crystal	symmetry	functional	result
CaYCuSi3	Fmmm	r²SCAN	electrons per atom (filled shells, Y 4d) 2.2; band centre from the Fermi level (filled shells, Y 4d) -2.43 eV; electrons per atom (filled shells, Cu 3d) 9.7; band centre from the Fermi level (filled shells, Cu 3d) -3.91 eV; electrons per atom (filled shells, Si 3p) 3.3; band centre from the Fermi level (filled shells, Si 3p) -3.34 eV
orthorhombic CuZnSe2	Pmn2_1, no. 31	r²SCAN	electrons per atom (filled shells, Cu 3d) 9.6; band centre from the Fermi level (filled shells, Cu 3d) -2.38 eV; electrons per atom (filled shells, Zn 3d) 10; band centre from the Fermi level (filled shells, Zn 3d) -6.68 eV; electrons per atom (filled shells, Se 4p) 5.0; band centre from the Fermi level (filled shells, Se 4p) -2.88 eV
monoclinic Y5AsTe5	C2/m, no. 12	r²SCAN+rVV10	electrons per atom (filled shells, Y 4d) 2.1; electrons per atom (filled shells, As 4s) 1.5; band centre from the Fermi level (filled shells, As 4s) -11.38 eV; electrons per atom (filled shells, As 4p) 4.0; band centre from the Fermi level (filled shells, As 4p) -3.32 eV; electrons per atom (filled shells, Te 5s) 1.7
tetragonal Sr2Pt4InBi3	P-4m2, no. 115	r²SCAN+rVV10	electrons per atom (filled shells, Pt 5d) 9.2; band centre from the Fermi level (filled shells, Pt 5d) -3.23 eV; electrons per atom (filled shells, In 5s) 1.4; band centre from the Fermi level (filled shells, In 5s) -5.83 eV; electrons per atom (filled shells, In 5p) 2.2; band centre from the Fermi level (filled shells, In 5p) -3.05 eV
HfNiCuAl	P-6m2	r²SCAN	electrons per atom (filled shells, Al 3p) 2.6; band centre from the Fermi level (filled shells, Al 3p) -3.16 eV
Rb8HBr3Cl4	R-3m	r²SCAN+rVV10	electrons per atom (filled shells, Cl 3p) 5.8; band centre from the valence band top (filled shells, Cl 3p) -2.51 eV
monoclinic C14H15ClN2	P2_1, no. 4	r²SCAN+rVV10	electrons per atom (filled shells, Cl 3p) 5.1; band centre from the valence band top (filled shells, Cl 3p) -3.61 eV
tetragonal Pd7InSi2	I4/mmm, no. 139	r²SCAN	electrons per atom (filled shells, Pd 4d) 9.3; band centre from the Fermi level (filled shells, Pd 4d) -3.43 eV; electrons per atom (filled shells, In 5s) 1.2; band centre from the Fermi level (filled shells, In 5s) -6.12 eV; electrons per atom (filled shells, In 5p) 2.0; band centre from the Fermi level (filled shells, In 5p) -3.68 eV
tetragonal MgHfIrIn	P4mm, no. 99	r²SCAN	electrons per atom (filled shells, Hf 5d) 3.1; band centre from the Fermi level (filled shells, Hf 5d) -3.03 eV; electrons per atom (filled shells, Ir 5d) 8.2; band centre from the Fermi level (filled shells, Ir 5d) -3.44 eV; electrons per atom (filled shells, In 5s) 1.2; band centre from the Fermi level (filled shells, In 5s) -6.18 eV
RuNb4S8	P63/mmc	r²SCAN	electrons per atom (filled shells, Ru 4d) 7.0; band centre from the Fermi level (filled shells, Ru 4d) -2.69 eV; electrons per atom (filled shells, Nb 4d) 4.1; electrons per atom (filled shells, S 3p) 4.4; band centre from the Fermi level (filled shells, S 3p) -3.96 eV
tetragonal SrMnCoP2	I-4m2, no. 119	r²SCAN	electrons per atom (filled shells, Mn 3d) 5.7; band centre from the Fermi level (filled shells, Mn 3d) -3.35 eV; electrons per atom (filled shells, Co 3d) 7.9; band centre from the Fermi level (filled shells, Co 3d) -2.46 eV; electrons per atom (filled shells, P 3p) 4.2; band centre from the Fermi level (filled shells, P 3p) -4.08 eV
orthorhombic BeAsBr	Cmcm, no. 63	r²SCAN+rVV10	electrons per atom (filled shells, As 4s) 1.4; band centre from the valence band top (filled shells, As 4s) -11.39 eV; electrons per atom (filled shells, As 4p) 3.4; band centre from the valence band top (filled shells, As 4p) -3.60 eV; electrons per atom (filled shells, Br 4p) 5.2; band centre from the valence band top (filled shells, Br 4p) -3.99 eV
rhombohedral Li4Y3ThS8	R-3m, no. 166	r²SCAN	electrons per atom (filled shells, Y 4d) 1.8; electrons per atom (filled shells, Th 6d) 2.5; electrons per atom (filled shells, Th 5f) 0.6; band centre from the Fermi level (filled shells, Th 5f) -3.92 eV; electrons per atom (filled shells, S 3p) 4.8; band centre from the Fermi level (filled shells, S 3p) -4.51 eV
rhombohedral Mg3HfCo8	R3m, no. 160	r²SCAN	electrons per atom (filled shells, Hf 5d) 3.4; band centre from the Fermi level (filled shells, Hf 5d) -2.71 eV; electrons per atom (filled shells, Co 3d) 7.8; band centre from the Fermi level (filled shells, Co 3d) -2.73 eV
monoclinic C2H3KN10O3	P2_1/c, no. 14	r²SCAN+rVV10	electrons per atom (filled shells, N 2p) 3.0; band centre from the valence band top (filled shells, N 2p) -4.50 eV; electrons per atom (filled shells, H 1s) 0.4; band centre from the valence band top (filled shells, H 1s) -7.04 eV
TiPd3Au4	Immm	r²SCAN	electrons per atom (filled shells, Ti 3d) 2.7; band centre from the Fermi level (filled shells, Ti 3d) -2.70 eV; electrons per atom (filled shells, Pd 4d) 9.3; band centre from the Fermi level (filled shells, Pd 4d) -2.98 eV; electrons per atom (filled shells, Au 5d) 9.7; band centre from the Fermi level (filled shells, Au 5d) -4.42 eV